DFT results

| formula | space group | method | result |
|---|---|---|---|
| MgP₄ | C2/c, #15 | DFT-r2SCAN | volume of the unit cell 788.8 Å³; number of formula units Z 8; volume per atom 19.72 Å³ |
| Pt₅Zn | P4/mmm, #123 | DFT-PBEsol | unit cell volume (Z = 1) 88.12 Å³ |
| Sr₄SnS₅ | I4/m, #87 | DFT-PBEsol | unit cell volume 524.3 Å³; number of formula units Z 2 |
| CoSbS | P2₁3, #198 | DFT-r2SCAN | volume of the conventional unit cell 198.4 Å³; number of formula units Z 4 |
| Na₂HgSI₂ | Cmcm, #63 | r²SCAN+rVV10 | volume of the unit cell 752.2 Å³; number of atoms in the cell 24 |
| CaFe2As2 | I4/mmm | DFT-r2SCAN | unit-cell volume 185.8 Å³; number of atoms in the cell 10 |
| Zr₂Pt₂Al | P4/mbm, #127 | DFT-r2SCAN | cell volume 187.6 Å³; number of formula units Z 2 |
| Ti3CSe | Cmcm | DFT-r2SCAN | unit cell volume (20 atoms) 276.0 Å³ |